Calculated properties

compound & symmetry & theory & remark & result \\
\hline
NaAgN$_{2}$O$_{6}$ & R$\bar{3}$ & PBEsol+D3(BJ) & - & cell volume V (hexagonal axes) 364.0 Å³; number of formula units Z 3; volume per atom 12.13 Å³ \\
V2S9 & C2/c & r2SCAN+rVV10 & - & cell volume 925.8 Å³; number of formula units Z 4; volume per atom 21.04 Å³ \\
grattarolaite (Fe$_{3}$PO$_{7}$) & - & MACE-MPA-0 (machine-learned potential) & not the ground state & unit-cell volume (hexagonal axes, Z = 3) 407.2 Å³; volume per atom 12.34 Å³ \\
carbon dioxide-III & - & HSE06+D3 & - & volume of the conventional unit cell 182.1 Å³; number of atoms in the cell 12; volume per atom 15.17 Å³ \\
C$_{8}$H$_{18}$N$_{2}$Te$_{4}$ & C2/m & HSE06+D3(BJ) & - & volume of the conventional unit cell (Z = 2) 861.0 Å³ \\
Th$_{2}$N$_{2}$Te & I4/mmm & hybrid DFT (HSE06) & - & unit cell volume 219.3 Å³; number of formula units Z 2 \\
BaYAgTe3 & P21/m & r2SCAN+rVV10 & - & unit cell volume (12 atoms) 398.5 Å³; volume per atom 33.21 Å³ \\
Pt4SiGe & Cmmm & PET-OMAD-S (machine-learned potential) & - & volume of the unit cell (12 atoms) 189.9 Å³; volume per atom 15.82 Å³ \\
intermetallic Mg$_{3}$ZrAu$_{2}$ & Pmc2$_{1}$ & DFT (r2SCAN) & - & cell volume V (Z = 2) 230.9 Å³ \\
KRbMg4As2S2 & C222 & PET-MAD-S 1.6 (machine-learned potential) & - & unit cell volume 597.3 Å³; number of formula units Z 2 \\
pyrite iron disulphide & - & DFT (r2SCAN) & - & cell volume V 157.8 Å³; number of atoms in the cell 12 \\
HfV2Al3In & Fmm2 & DFT-PBEsol & - & unit-cell volume (Z = 4) 453.3 Å³ \\
yttrium zirconium arsenide YZrAs & I4/mmm & DFT-PBEsol & - & unit cell volume (Z = 4) 256.0 Å³ \\
intermetallic Ca$_{2}$Pd$_{2}$Zn & Immm & r2SCAN+D3(BJ) & - & volume of the unit cell (10 atoms) 207.3 Å³ \\
neptunium phosphide & Pm$\bar{3}$m & DFT (r2SCAN) & - & cell volume 41.64 Å³; number of formula units Z 1 \\
PbSnTe2 & P4/mmm & DFT (r2SCAN) & - & unit-cell volume 134.8 Å³; number of formula units Z 1; volume per atom 33.69 Å³ \\
Ta2V2WCr & P4mm & SevenNet-0 (machine-learned potential) & - & cell volume 91.69 Å³; number of atoms in the cell 6; volume per atom 15.28 Å³ \\
CaHAs & Pnma & DFT (LDA) & - & unit-cell volume 213.3 Å³; number of formula units Z 4; volume per atom 17.77 Å³ \\
Zr2SiAsTe2 & P-4m2 & r2SCAN+rVV10 & - & volume of the unit cell (Z = 1) 139.6 Å³ \\
Lu2Zn17 & R-3m & PET-OMat-S (machine-learned potential) & - & cell volume (hexagonal axes, 57 atoms) 904.1 Å³; volume per atom 15.86 Å³ \\
intermetallic TaW$_{8}$ & I4/mmm & DFT (r2SCAN) & - & conventional cell volume (Z = 2) 290.2 Å³; volume per atom 16.12 Å³ \\
intermetallic Th$_{2}$Ir$_{3}$Al$_{9}$ & Cmcm & DFT (r2SCAN) & - & conventional cell volume (56 atoms) 959.3 Å³; volume per atom 17.13 Å³ \\
Ag5SnSb & P4/mmm & DFT (LDA) & - & volume of the unit cell 135.8 Å³; number of formula units Z 1 \\
ErPdBi & F-43m & HSE06+D3 & - & cell volume V 275.6 Å³; number of formula units Z 4 \\
intermetallic TiNbRu$_{2}$ & Fm$\bar{3}$m & DFT (r2SCAN) & - & volume of the conventional unit cell (Z = 4) 242.1 Å³; volume per atom 15.13 Å³ \\
SrAl$_{2}$S$_{2}$Se$_{2}$ & Cccm & PET-OMat-S+D3(BJ) (machine-learned potential) & - & unit cell volume (28 atoms) 687.7 Å³ \\
KAg$_{2}$SbSe$_{4}$ & I$\bar{4}$2m & DFT-PBEsol & - & volume of the conventional unit cell (16 atoms) 449.9 Å³; volume per atom 28.12 Å³ \\
LaBS$_{3}$ & P2$_{1}$/m & DFT-PBEsol & - & cell volume V (10 atoms) 209.1 Å³ \\
AlRuGa & Pmmm & DFT (r2SCAN) & - & unit cell volume (3 atoms) 49.94 Å³; volume per atom 16.65 Å³ \\
Ge$_{2}$BiSbSe$_{5}$ & Cm & SCAN & - & volume of the conventional unit cell 482.5 Å³; number of formula units Z 2 \\
hafnium iron palladium antimonide Hf$_{2}$FePdSb$_{2}$ & I$\bar{4}$2d & hybrid DFT (HSE06) & - & volume of the unit cell 468.6 Å³; number of formula units Z 4 \\
LiLa2VO6 & C2 & DFT (r2SCAN) & - & unit cell volume 281.0 Å³; number of atoms in the cell 20 \\